Calculated properties

r2SCAN+U run on MgMo2O2(PO4)2 (#2) finished: unit cell volume = 179.6 Å³, number of formula units Z = 1
DFT (r2SCAN) run on HfTiIr2Cu2Ga2 (#115) finished: unit cell volume = 117.0 Å³, number of formula units Z = 1, volume per atom = 14.62 Å³
DFT (r2SCAN) run on Nb4GaC3 (P63/mmc) finished: unit cell volume = 206.1 Å³, number of atoms in the cell = 16, volume per atom = 12.88 Å³
r2SCAN+U run on La2FeVO6 (#2) finished: unit cell volume = 122.0 Å³, number of atoms in the cell = 10